DFT results

When BiVZr2 (I4/mcm, tetragonal) is calculated with DFT-r2SCAN, the volume of the conventional unit cell is 697.3 Å³ and the number of atoms in the cell is 32.

We ran MACE-MPA-0 (machine-learned potential) on ordered Zn0.25Hg0.75Te (P-43m, cubic) and found that its volume of the conventional unit cell is 281.3 Å³ and its number of atoms in the cell is 8.

We ran DFT-r2SCAN on Gd6Zn23 (Fm-3m) and found that its volume of the conventional unit cell is 2013 Å³, its number of formula units Z is 4 and its volume per atom is 17.35 Å³.

When AlPtMnNb (F-43m, cubic) is calculated with DFT-PBEsol, the volume of the conventional unit cell (16 atoms) is 229.5 Å³ and the volume per atom is 14.34 Å³.

We ran DFT-PBE on Zn7CdS8 (P3m1) and found that its volume of the conventional unit cell is 334.1 Å³ and its number of formula units Z is 1.

We ran DFT (LDA) on Cl (P2_1/c, monoclinic) and found that its volume of the conventional unit cell (4 atoms) is 89.93 Å³.

We ran optB88-vdW on Hf4AsN2S (P-6m2, hexagonal) and found that its volume of the conventional unit cell (8 atoms) is 119.2 Å³.

When PdLa2BaO5 (P4/mbm, tetragonal) is calculated with r2SCAN+rVV10, the volume of the conventional unit cell is 278.1 Å³, the number of atoms in the cell is 18 and the volume per atom is 15.45 Å³.

We ran HSE03 on Al5Ga2Ag (Fmmm, orthorhombic) and found that its volume of the conventional unit cell is 538.3 Å³ and its number of formula units Z is 4.

We ran DFT-r2SCAN on Ga3AuNi4 (Cmmm, orthorhombic) and found that its volume of the conventional unit cell (Z = 2) is 199.7 Å³.

When Y2Ni4PtGe3 (P-4m2) is calculated with DFT-r2SCAN, the volume of the conventional unit cell (10 atoms) is 159.3 Å³.

We ran MACE-MPA-0 (machine-learned potential) on Ga2TaTi3N2 (P3m1, trigonal) and found that its volume of the conventional unit cell is 106.5 Å³, its number of atoms in the cell is 8 and its volume per atom is 13.31 Å³.

We ran r2SCAN+rVV10 on B2 IrAl (Pm-3m) and found that its volume of the conventional unit cell is 26.73 Å³ and its number of formula units Z is 1.

We ran DFT-r2SCAN on La2TiNbO3N3 (R3) and found that its volume of the conventional unit cell (hexagonal axes) is 386.4 Å³ and its number of formula units Z is 3.

When Sn2ZnMgO6 (R3, rhombohedral) is calculated with DFT-PBEsol, the volume of the conventional unit cell (hexagonal axes) is 342.1 Å³, the number of atoms in the cell is 30 and the volume per atom is 11.40 Å³.

When Ni2In-type Co2Ge is calculated with PET-MAD-S 1.6 (machine-learned potential), the volume of the conventional unit cell (6 atoms) is 66.83 Å³.

When GaSc2YN4 (Pm, monoclinic) is calculated with DFT-HSE06, the volume of the conventional unit cell is 110.9 Å³ and the number of atoms in the cell is 8.

We ran DFT-r2SCAN on AlPtCuTi (F-43m, cubic) and found that its volume of the conventional unit cell is 228.4 Å³ and its number of formula units Z is 4.

When SrLaNiO4 (Cmcm) is calculated with PET-OMAD-S (machine-learned potential), the volume of the conventional unit cell is 357.5 Å³ and the number of formula units Z is 4.

When CuCeRb2Cl8 (P-1, triclinic) is calculated with r2SCAN+rVV10, the volume of the conventional unit cell is 362.3 Å³ and the number of formula units Z is 1.

We ran DFT-HSE06 on Ag2SiAs2 (I-42d, tetragonal) and found that its volume of the conventional unit cell (20 atoms) is 414.0 Å³.

We ran DFT-r2SCAN on GaNiLaCa (Amm2, orthorhombic) and found that its volume of the conventional unit cell is 197.4 Å³, its number of atoms in the cell is 8 and its volume per atom is 24.67 Å³.

When Ca3SiBr2 (C2/m, monoclinic) is calculated with DFT-r2SCAN, the volume of the conventional unit cell (Z = 4) is 706.1 Å³.

When SnGe (I-4m2) is calculated with DFT-PBE, the volume of the conventional unit cell is 96.85 Å³ and the number of formula units Z is 2.

We ran DFT-r2SCAN on Rb3Au3Sb2 (R-3m) and found that its volume of the conventional unit cell (hexagonal axes) is 807.1 Å³, its number of formula units Z is 3 and its volume per atom is 33.63 Å³.

We ran DFT-PBE on Ga2Al2N3As (Cm, monoclinic) and found that its volume of the conventional unit cell (Z = 2) is 221.3 Å³ and its volume per atom is 13.83 Å³.

We ran PET-OMAD-S (machine-learned potential) on AlCuSe2 (P6_3/mmc, hexagonal) and found that its volume of the conventional unit cell (Z = 2) is 172.8 Å³ and its volume per atom is 21.60 Å³.

When InAsSb2Se2Te4 (Pm, monoclinic) is calculated with BEEF-vdW, the volume of the conventional unit cell (Z = 1) is 311.9 Å³.

When ordered Ge0.7Si0.3 (Imm2, orthorhombic) is calculated with GFN1-xTB (tight binding), the volume of the conventional unit cell (20 atoms) is 472.4 Å³.

When NiIrPt (P3m1, trigonal) is calculated with DFT-r2SCAN, the volume of the conventional unit cell (Z = 2) is 82.08 Å³.

We ran DFT-PBEsol on PbRb2SeSO6 (R-3m, rhombohedral) and found that its volume of the conventional unit cell (hexagonal axes) is 1201 Å³ and its number of formula units Z is 6.

When InGa2Al3P6 (Cm) is calculated with PET-MAD-S 1.6 (machine-learned potential), the volume of the conventional unit cell is 509.2 Å³ and the number of atoms in the cell is 24.